DFT results

At the DFT-PBEsol level, cubic AuNi3O (Pm-3m, cubic) shows an average volume per atom of 11 Å³/atom. According to r2SCAN+rVV10, tetragonal RhRb4GeCl12 (P4/mmm, tetragonal) has an average volume per atom of 26 Å³/atom. According to DFT-r2SCAN, a randomly mixed alloy of AgAs0.5In0.5Se2 (R-3m, rhombohedral) has an average volume per atom of 23 Å³/atom. At the DFT-r2SCAN level, Nb14RhPt (Cmmm) shows an average volume per atom of 17 Å³/atom. According to r2SCAN+U+rVV10, monoclinic Fe2TlRbCl8 (C2/m, monoclinic) has an average volume per atom of 31 Å³/atom. According to DFT-r2SCAN, hexagonal Pt3Mg2Sc3 (P63/mcm, hexagonal) has an average volume per atom of 19 Å³/atom. According to PET-OMat-S (machine-learned potential), tetragonal Cu2Ti2GeSiSb2 (P-4m2, tetragonal) has an average volume per atom of 17 Å³/atom. At the r2SCAN+rVV10 level, trigonal BiHgSb (P3m1, trigonal) shows an average volume per atom of 30 Å³/atom.